Crystal & Space group & Case & Theory & Remark & Result \\
\hline
LaScGe2O7 & C2 & - & DFT (r2SCAN) & - & conduction-band effective mass 0.52 m0 \\
orthorhombic AlFO & Pnma, no. 62 & - & r2SCAN+rVV10 & - & K_0 109 GPa \\
rhombohedral AuNSr₂ & R-3m, no. 166 & - & DFT (r2SCAN) & - & K_0 48 GPa \\
tetragonal Cu₂ScZr & P4/mmm, no. 123 & - & DFT (r2SCAN) & - & ε″ (interband, 3 eV) 8.6; ε″ (interband, 5 eV) 7.6 \\
monoclinic ordered LiHg₀.₅Zn₀.₅F₄ & C2/m, no. 12 & - & DFT (r2SCAN) & - & principal component of the electric field gradient at the lithium site -0.05 ×10²¹ V/m²; magnitude of e²qQ/h at the Li site 0.050 MHz; highest nuclear quadrupole resonance frequency of lithium 0.028 MHz; principal component of the electric field gradient at the zinc site 1.80 ×10²¹ V/m²; EFG asymmetry parameter η at the Zn site 0.50 \\
tetragonal HfIn₃ & I4/mmm, no. 139 & - & DFT (r2SCAN) & - & average Bader volume of Hf 18.0 Å³; average Bader volume of In 23.4 Å³ \\
monoclinic Au₃BiO₆ & C2/m, no. 12 & - & DFT (r2SCAN) & - & K/μ 3.17; v_l 3.84 km s⁻¹; S-wave velocity V_S 1.81 km s⁻¹; mean sound speed 2.04 km s⁻¹; θ_Debye 248 K; minimum lattice contribution to the thermal conductivity 0.70 W m-1 K-1 \\
orthorhombic AgCaLaSeTe₂ & Cmcm, no. 63 & for T = 300 K & r2SCAN+rVV10 & - & lattice thermal conductivity κ_L 0.89 W m-1 K-1; phonon thermal conductivity of the isotopically pure crystal 0.89 W m-1 K-1; lattice thermal conductivity including grain-boundary scattering (100 nm grains) 0.74 W m-1 K-1; phonon thermal diffusivity D_ph 0.64 mm²/s; C_V/V 1.39 MJ/(m³ K); specific-heat-weighted anharmonic phonon linewidth in percent of frequency 4.0 \\
monoclinic In₂O₇P₂ & P2₁/c, no. 14 & p-type transport & HSE06 with spin–orbit coupling & The holes are so heavy that they may hop rather than move in bands, which the calculation assumes & thermopower at 600 K for a doping level of 1e+18 cm⁻³ 768 uV/K; thermopower at 600 K for a doping level of 1e+19 cm⁻³ 569 uV/K; thermopower at 600 K for a doping level of 1e+20 cm⁻³ 371 uV/K; thermopower at 600 K for a doping level of 1e+21 cm⁻³ 177 uV/K \\
cubic LaMgSrZn & F-43m, no. 216 & - & DFT (r2SCAN) & - & formation energy from the elements -0.11 eV per atom \\
rhombohedral K₃NaO₆Os & R-3c, no. 167 & - & r2SCAN shifted to the HSE06 gap & - & calculated absorption threshold measured from the band-gap energy 0.09 eV; direct absorption onset at α = 10 μm⁻¹ 3.32 eV; α_dir(589 nm) 0.00 per μm; ideal PCE at 0.5 μm absorber thickness (direct transitions only) 8.1 % \\
Th3CmO8 & R-3m & - & DFT (r2SCAN) & - & current spin polarisation P 100 % \\
monoclinic InMoO₄ & C2/c, no. 15 & - & r2SCAN+U & - & elastic stiffness constant C11 311 GPa; elastic stiffness constant C12 91.2 GPa; elastic stiffness constant C13 188 GPa; elastic stiffness constant C22 178 GPa; elastic stiffness constant C23 124 GPa; elastic stiffness constant C33 280 GPa \\
orthorhombic CoFe₂Pd₅ & Pbam, no. 55 & - & DFT (r2SCAN) & - & Fermi-level density of states 0.46 per eV per atom \\
TiAuZn2 & F-43m & - & DFT (r2SCAN) & - & average Bader volume of Ti 10.5 Å³; average Bader volume of Au 22.7 Å³; average Bader volume of Zn 14.1 Å³ \\
trigonal BaBi₂Mg₂ & P-3m1, no. 164 & for T = 600 K & r2SCAN+rVV10 & - & lattice thermal conductivity κ_L 3.0 W m-1 K-1; phonon thermal conductivity of the isotopically pure crystal 3.0 W m-1 K-1; lattice thermal conductivity including grain-boundary scattering (100 nm grains) 2.4 W m-1 K-1; phonon thermal diffusivity D_ph 2.5 mm²/s; C_V/V 1.21 MJ/(m³ K); specific-heat-weighted anharmonic phonon linewidth in percent of frequency 1.9 \\
orthorhombic As₂CoMn & Pnnm, no. 58 & - & DFT (r2SCAN) & - & magnetic moment on the manganese atom 3.42 μ_B; magnetic moment on the cobalt atom 1.20 μ_B; magnetic moment on the arsenic atom -0.15 μ_B \\
RhZn15 & P-6m2 & - & DFT (r2SCAN) & - & principal component of the electric field gradient at the rhodium site -0.57 ×10²¹ V/m²; EFG asymmetry parameter η at the Rh site 0.00 \\
orthorhombic CaNi₂O₅ & Pmmn, no. 59 & - & r2SCAN+U & - & principal component of the electric field gradient at the calcium site 5.32 ×10²¹ V/m²; EFG asymmetry parameter η at the Ca site 0.75; magnitude of e²qQ/h at the Ca site 5.24 MHz; highest nuclear quadrupole resonance frequency of calcium 1.06 MHz; principal component of the electric field gradient at the nickel site 0.97 ×10²¹ V/m²; EFG asymmetry parameter η at the Ni site 0.16 \\
tetragonal ordered Hg₀.₅Zn₀.₅Se & I-42d, no. 122 & - & DFT (r2SCAN) & - & K_0 57 GPa \\
tetragonal NaNbRb₂Te₄ & I-42m, no. 121 & - & r2SCAN+rVV10 & - & principal component of the electric field gradient at the tellurium site 3.69 ×10²¹ V/m²; EFG asymmetry parameter η at the Te site 0.07 \\
SnSbSe2 & P21/m & - & r2SCAN+rVV10 & has imaginary modes; without LO-TO splitting & highest optical phonon frequency at Γ 207 cm⁻¹ \\
rhombohedral ordered MgTe₀.₇₅Se₀.₂₅ & R3m, no. 160 & - & r2SCAN and r2SCAN+rVV10 & signs depend on the cell's orientation & r33^el 1.63 pm/V; r22^el 1.13 pm/V; r13^el -0.83 pm/V; r51^el -0.83 pm/V \\
trigonal ordered ZnSe₀.₅Te₀.₅ & P3m1, no. 156 & at 0.5 gigapascals & PET-MAD-S 1.6 (machine-learned potential) & - & lowest zone-centre optic mode frequency (negative when imaginary) 29.76 cm⁻¹ \\